First-principles data

At the r2SCAN level, AcNi2Ir3 (space group P6/mmm, No. 191) shows a Fermi-level density of states g(E_F) in the presence of SOC of 0.82 per eV per atom.
According to r2SCAN, Mo2Mn3Si (space group R-3m) (remark: metallic, and in good metals electrons carry most of the heat) has a ratio of bulk to shear moduli (K/G) of 1.36, a longitudinal wave velocity of 6.47 km s⁻¹, a shear-wave speed c_s of 3.95 km s⁻¹, a mean sound velocity v_m of 4.36 km s⁻¹, a T_Debye of 550 K and a glass limit of κ_lat of 1.4 W/(m·K).
At the r²SCAN+SOC level, electrons in double perovskite lanthanum zinc titanate shows a peak relaxation-time-normalized power factor at room temperature of 10 ×10¹⁰ W/(m K² s), a peak relaxation-time-normalized power factor at 600 K of 14 ×10¹⁰ W/(m K² s) and a peak relaxation-time-normalized power factor at 900 K of 13 ×10¹⁰ W/(m K² s).
At the HSE06+SOC level, Bi2Te3 (bismuth(III) telluride) (space group C2/m, No. 12) shows an undoped electrical conductivity over relaxation time at room temperature of 0.19 ×10¹⁸ per Ω m s, an undoped electrical conductivity over relaxation time at 600 K of 2.0 ×10¹⁸ per Ω m s and an undoped electrical conductivity over relaxation time at 900 K of 5.3 ×10¹⁸ per Ω m s.
At the r²SCAN+rVV10 level, BiCu2Te2 (space group P63/mmc) shows an interband ε_2 at 0.5 eV of 10, an interband ε_2 at 0.75 eV of 11, an interband ε_2 at 1 eV of 22, an interband ε_2 at 1.25 eV of 35, an interband ε_2 at 1.5 eV of 38 and an interband ε_2 at 2 eV of 29.
At the r²SCAN+rVV10 shifted to the HSE06 gap level, C10H17Cl5ORuS2 (space group P-1, No. 2) shows an index of refraction at 589 nm along a principal axis tilted 36° from b of 1.79, a 589 nm refractive index for polarization 38° off the c-axis of 1.83 and an index of refraction at 589 nm along a principal axis tilted 26° from a of 1.86.
At the r2SCAN level, YAcCo4B4 (space group P4/mmm, No. 123) shows a DOS(E_F) of 0.38 per eV per atom.
According to r²SCAN+U, AcCr4Am3O12 (space group Pm, No. 6) has a shortest Cr–O distance of 1.96 Å, a shortest Am–O distance of 2.37 Å and a shortest Ac–O distance of 2.48 Å.
According to PBEsol+DMFT at 600 K with a fixed double counting, paramagnetic, Fe3NS2 (space group C2) (double counting: fixed, bands: pbesol, kelvin: 600) has a paramagnetic DMFT band gap of 0.0 eV, a largest dynamically screened local magnetic moment along a single axis in the paramagnetic phase (DMFT) of 2.59 μB and a maximum root-mean-square z component of the instantaneous local moment in DMFT of 2.91 μB.
At the r²SCAN+U level, CaLaFeTiO6 (space group Pc) shows an average Bader charge of Ca of 1.61 e, an average Bader charge of La of 2.15 e, an average Bader charge of Fe of 1.92 e, an average Bader charge of Ti of 2.36 e and an average Bader charge of O of -1.34 e.
According to r²SCAN+rVV10 with HSE06 band edges, hexagonal C(0001)/Ag3PS4(010) (remark: this method failed a lab check: a barrier's change between two metals on one substrate) has a φ_Bn of 0.878 eV and a φ_Bp of 1.42 eV.
At the r²SCAN+rVV10 level, Tl2Cd3Te4 (space group Pm, No. 6) (no spin) shows a crystallographic density D_x of 6.83 g/cc and a cohesive energy E_c of 2.51 eV per atom.
According to r2SCAN, CaSeO4 (space group Cmce) has an energy offset between the first and second valence bands of 0.00 eV.
According to r2SCAN, La3O5 (space group P63/mcm, No. 193) has an average volume per atom of 14.9 Å^3/atom.
According to r2SCAN, CaYPt2In4 (space group Amm2, No. 38) has a ħω_p of 4.34 eV, a r.m.s. Fermi speed of 6.24 ×10⁵ m/s, a resistivity–mean free path product (ρλ) of 17.3 ×10⁻¹⁶ Ω m², a ħω_p,min of 4.02 eV, a largest principal plasma frequency of 4.68 eV and a ρλ along the most favorable axis of 15.2 ×10⁻¹⁶ Ω m².
At the r2SCAN level, K2SrZn2O4 (space group C2/m, No. 12) shows a m_e* of 0.44 m0.
According to r2SCAN, Cu10Co4MnSn5S20 (space group I-4) has a distance to the convex hull of 0.0 meV per atom, a cohesive energy E_c of 3.91 eV per atom, a crystallographic density D_x of 4.58 g/cc and a DFT+SOC formation energy of -0.494 eV per atom.
At the rVV10 level, ZrTaSnSe6 (space group P3m1) shows a lowest zone-center optical phonon frequency (negative if imaginary) of 19.71 cm^-1.
At the r²SCAN+rVV10 level, Rb3KTe2 (space group P-4m2, No. 115) shows an average volume per atom of 49.3 Å^3/atom.
At the r2SCAN level, GaAl2N3 (space group Cmc21, No. 36) (temperature: 300) shows a highest principal lattice thermal conductivity (LTC) at room temperature from an r2SCAN phonon BTE calculation of 116.68 W/(m·K), a κ_L (avg., isotopically pure, 300 K, r2SCAN-BTE) of 115.36 W/(m·K), a four-phonon contribution to the total scattering rate of heat-carrying phonons at room temperature (BTE, r2SCAN) of 1.8 %, a phonon mean free path at 50% cumulative lattice thermal conductivity at room temperature (BTE, r2SCAN) of 675.5 nm, an aa component of the lattice thermal conductivity tensor at room temperature (BTE with r2SCAN force constants) of 105.69 W/(m·K) and a r2SCAN lattice thermal conductivity κ_L in the b direction at room temperature from the phonon Boltzmann equation of 111.50 W/(m·K).
According to r2SCAN, TiSnTe4 (space group P2221, No. 17) has an average volume per atom of 31.5 Å^3/atom.
According to r2SCAN, Cd2Hg2SeTe3 (space group Amm2, No. 38) has a formation energy of -0.39 eV per atom.
At the r2SCAN level, ZrIrGa (space group P-62m, No. 189) shows a Fermi-level density of states g(E_F) in the presence of SOC of 0.48 per eV per atom.
According to r2SCAN, AgAu3ZnGa (space group P21/m, No. 11) has an average volume per atom of 16.8 Å^3/atom.
According to a learned potential, a-Si0.76Ta0.19Ti0.05O2.1 has a dens. of 3.133 g/cc, an atomic number density of 63.741 atoms/nm³ and a mean cationic coordination number of 4.223.
At the r²SCAN+rVV10 level, Sr3Ti2O7(001) covered by ZrPtGe(100) shows a smallest cross-interface atomic separation of 2.02 Å and a potential step due to the interface dipole of 2.36 eV.
According to r²SCAN+rVV10, SrS2(001) covered by BiOBr(001) has an ideal work of separation of 0.23 J/m^2, a smallest cross-interface atomic separation of 3.39 Å and a potential step due to the interface dipole of -0.11 eV.
At the r2SCAN level, LaNiPdP2 (space group P4/nmm, No. 129) (remark: metallic, and in good metals electrons carry most of the heat) shows a ratio of bulk to shear moduli (K/G) of 2.05, a longitudinal wave velocity of 5.54 km s⁻¹, a shear-wave speed c_s of 3.01 km s⁻¹, a mean sound velocity v_m of 3.36 km s⁻¹, a T_Debye of 392 K and a glass limit of κ_lat of 0.99 W/(m·K).
At the r²SCAN+U level, RbNpSn2Br8 (space group P2/m) shows a net magnetization of 0.33 Bohr magnetons per atom.
According to r²SCAN+rVV10, CdAl2F8 (space group P42/n) has a net magnetization of 0.00 Bohr magnetons per atom.
According to r2SCAN, BaGaB4O8(OH)·H2O (space group C2/c, No. 15) has a V_zz(Ba) of 9.84 ×10²¹ V/m², a barium electric field gradient (EFG) asymmetry parameter of 0.60, an absolute value of eQV_zz/h at the barium nucleus of 56.1 MHz, a highest ν_NQR(Ba) of 29.7 MHz, a V_zz(Ga) of -2.16 ×10²¹ V/m² and a gallium electric field gradient (EFG) asymmetry parameter of 0.48.
According to r2SCAN, AgSeF6 (space group Fm-3m, No. 225) has a formation energy of -1.55 eV per atom.